Calculated properties

We ran r2SCAN+U+rVV10 on CsMn2GeI8 in C2/m and found that its site moments (Mn) is 4.46 μB and its site moments (Ge) is -0.12 μB.
When Sc₂Fe₃Ge in P6₃/mmc is calculated with r²SCAN, the mean Bader charge (Sc) is 1.45 e, the mean Bader charge (Fe) is -0.59 e and the mean Bader charge (Ge) is -1.15 e.
When electron transport in rock-salt calcium sulfide is calculated with HSE06 with spin–orbit coupling, the highest power factor over relaxation time (300 K) is 11 ×10¹⁰ W/(m K² s), the highest power factor over relaxation time (600 K) is 29 ×10¹⁰ W/(m K² s) and the highest power factor over relaxation time (900 K) is 53 ×10¹⁰ W/(m K² s).
When TiTa₄Nb in P3̄m1 is calculated with r²SCAN, the plasma frequency is 5.74 eV, the rms Fermi velocity is 4.10 ×10⁵ m/s, the resistivity times mean free path is 6.77 ×10⁻¹⁶ Ω m², the lowest plasma frequency is 5.62 eV, the highest plasma frequency is 5.97 eV and the resistivity times mean free path along best axis is 6.51 ×10⁻¹⁶ Ω m².